Simulation summary

Calculations on sodium barium chromium fluoride (NaBaCr₂F₉) (space group P2₁/c) with HSE yield a theoretical Eg of 5.57 eV.

Calculations on Zr2Se2S (space group C2/c) with HSE yield a theoretical Eg of 0.00 eV.

Calculations on IrPSe (space group Pmn21) with HSE yield a theoretical Eg of 1.56 eV.

Calculations on calcium gold silicide (CaAu₆Si₂) (space group P4/mmm) with HSE yield a theoretical Eg of 0.00 eV.

With HSE, we obtain for CuGa(SO₄)₂ (space group C2/m) a theoretical Eg of 3.75 eV.

With HSE, we obtain for Hf₂ON₂ (space group P1) a theoretical Eg of 3.18 eV.

With HSE, we obtain for AlGa₃N₂AsSb (space group Pmm2) a theoretical Eg of 0.00 eV.

With r²SCAN, we obtain for RbKHF (space group R3m) a theoretical Eg of 3.85 eV.

With HSE, we obtain for scheelite ZrGeO₄ a theoretical Eg of 5.78 eV.

With HSE, we obtain for LaCuO2 (space group P63/mmc) a theoretical Eg of 3.82 eV.

Calculations on mercury gallium selenide (HgGa₂Se₂) (space group P-6m2) with HSE yield a theoretical Eg of 1.90 eV.

Calculations on mercury tin iodide (HgSn₂I₄) (space group R-3m) with HSE yield a theoretical Eg of 2.07 eV.

Calculations on tetragonal AgInSe₂ ((110) plane strained biaxially by +0.5%) with LAK yield a theoretical Eg of 0.77 eV. Experiment gives unstrained AgInSe2 (chalcopyrite, I-42d) a band gap of 1.2 eV (direct).

Calculations on La11Pd4Zn9 (space group Cmmm) with r²SCAN yield a theoretical Eg of 0.00 eV.

Calculations on Y2FeC (space group Immm) (+0.5% biaxial strain in the (001) plane) with SOGGA yield a theoretical Eg of 0.00 eV.

Calculations on ordered Sn₀.₂₅Si₀.₇₅ (space group Pmmn) (uniaxial [010] strain of -3%) with CAM-B3LYP yield a theoretical Eg of 3.45 eV.

Calculations on InAl₃PAs₃ (space group Pmm2) with DD-r2SCANH yield a theoretical Eg of 2.15 eV.

With DD-RSH-CAM, we obtain for PtSeO₄ (space group Cmcm) (at 7.5 GPa) (remark: doubtful: the step to a band edge, which was taken from another method's bands, may not hold here) a theoretical Eg of 2.23 eV.

Calculations on yttrium plutonium fluoride (YPu₂F₁₁) (space group Ibam) with r2SCAN+U yield a theoretical Eg of 2.41 eV.

Calculations on HZnOF (space group Pnma) with TPSS yield a theoretical Eg of 2.90 eV. Experimentally, HZnOF (Pna21) has an optical gap of 3.25 eV (298 K, indirect transition assumed, UV-Vis Tauc plot).

Calculations on Cu2TiF8 (space group C2/m) with HSE yield a theoretical Eg of 4.92 eV.

Calculations on Ni₅(PO₄)₂(P₂O₇)₂ (space group P2₁/c) with HSE yield a theoretical Eg of 0.78 eV.

With HSE, we obtain for Er2NiAs2 (space group P63/mmc) (remark: 4f levels left out) a theoretical Eg of 0.00 eV.

With SCAN, we obtain for SiC (space group Cmc2₁) a theoretical Eg of 2.38 eV. In the lab, SiC (4H, P63mc) shows a band gap of 3.2 eV (indirect).

Calculations on LuZrPSe (space group R3m) (in the ScZrPSe lattice) with HISS yield a theoretical Eg of 0.00 eV.

With GGA-PBEsol, we obtain for the (110) surface of NbMoPt4 (space group Pmmm) (6.8 Å film) a theoretical Eg of 0.00 eV.

With r2SCAN+rVV10, we obtain for barium copper telluride (BaCu₂Te₂) (space group Fddd) a theoretical Eg of 0.95 eV.

Calculations on Cs₂TiCu₂Po₄ (space group C222) with r2SCAN+rVV10 yield a theoretical Eg of 0.93 eV.

Calculations on the Ca-Ir-Al-Sn compound Ca₂Ir₂AlSn₃ (space group Cm) with r²SCAN yield a theoretical Eg of 0.00 eV.

Calculations on Zr₃SiO₈ (space group I-42m) with HSE yield a theoretical Eg of 5.70 eV.

Calculations on BaAl2SiSe6 (space group P1) (+2.4% biaxial strain in the (010) plane) with evGW0@PBEsol yield a theoretical Eg of 3.84 eV.

Calculations on KLi2Sb (space group Amm2) with r²SCAN yield a theoretical Eg of 1.08 eV.